Simulation summary

crystal  symmetry  method  result
SbPO4  #11  rev-vdW-DF2  unit-cell volume 164.2 Å³; number of formula units Z 2
Ra2Nb5O9  #123  r2SCAN meta-GGA  unit-cell volume (Z = 1) 218.6 Å³
ordered CaRhSn0.5Si0.5N  #11  PET-OMAD-S (machine-learned potential)  unit-cell volume (16 atoms) 273.8 Å³
Mg2HgZn2O5  R3m  HSE06 hybrid DFT  unit-cell volume (hexagonal axes) 384.7 Å³; number of atoms in the cell 30
Ga3SbAs2  #119  r2SCAN+rVV10  unit-cell volume 293.6 Å³; number of atoms in the cell 12
ScVAl  #74  r2SCAN meta-GGA  unit-cell volume 217.8 Å³; number of atoms in the cell 12; volume per atom 18.15 Å³
HgBe3S2Se2  #35  r2SCAN meta-GGA  unit-cell volume 295.4 Å³; number of atoms in the cell 16
TlAlCO  #186  DFT (PBE)  unit-cell volume (Z = 2) 110.1 Å³; volume per atom 13.76 Å³
VNi  #11  HSE06 hybrid DFT  unit-cell volume 46.09 Å³; number of atoms in the cell 4; volume per atom 11.52 Å³
Cr4FeIr4  #44  r2SCAN meta-GGA  unit-cell volume (18 atoms) 227.0 Å³; volume per atom 12.61 Å³
face-centered cubic Rh  -  GFN1-xTB (tight binding)  unit-cell volume 57.01 Å³; number of atoms in the cell 4
LaHfAuAs3  #11  r2SCAN meta-GGA  unit-cell volume 276.1 Å³; number of atoms in the cell 12
InGaAl2N4  #6  DFT (PBE)  unit-cell volume 97.20 Å³; number of formula units Z 1
ScBAs2  Cm  MACE-MPA-0 (machine-learned potential)  unit-cell volume (Z = 6) 419.0 Å³
YGa2  #191  rev-vdW-DF2  unit-cell volume 62.16 Å³; number of formula units Z 1
BaSrOI2  C2/m  r2SCAN meta-GGA  unit-cell volume 687.8 Å³; number of atoms in the cell 20; volume per atom 34.39 Å³
LiKSSe4  #82  DFT (PBEsol)  unit-cell volume (Z = 2) 403.0 Å³
SrPbSn2Se6  #123  PET-OMat-S (machine-learned potential)  unit-cell volume 299.6 Å³; number of formula units Z 1; volume per atom 29.96 Å³
Ce4PuO10  #139  r2SCAN meta-GGA  unit-cell volume (Z = 2) 399.9 Å³
CuFe(BO3)2  #148  r2SCANh  unit-cell volume (hexagonal axes) 258.6 Å³; number of atoms in the cell 30
TaTi3Cu3  #183  PET-OMAD-S (machine-learned potential)  unit-cell volume 100.1 Å³; number of atoms in the cell 7
ordered Cd0.75Hg0.25BiAs  #156  HSE06 hybrid DFT  unit-cell volume (12 atoms) 324.0 Å³; volume per atom 27.00 Å³
Sc2As  #189  PET-MAD-S 1.6 (machine-learned potential)  unit-cell volume 177.1 Å³; number of formula units Z 3
FeCoP  #62  revTPSS  unit-cell volume 125.2 Å³; number of atoms in the cell 12